Calculated properties

DFT-r2SCAN predicts that the (5-3-22) facet of Li12Ag6In (R-3) has a vacuum work function of 3.20 eV.

DFT-r2SCAN gives the (101) facet of LaMn2Si2B (P4/mmm) (MnB termination above Si) a vacuum work function of 4.64 eV.

DFT-PBEsol gives the (11-20) facet of MgLaNi2Si2 (P-3m1) (film 8.2 angstroms in thickness) a vacuum work function of 3.88 eV.

r2SCAN+rVV10 predicts that the (100) facet of La4Ni2Ru (I-42d) (treated as non-magnetic) has a vacuum work function of 2.57 eV.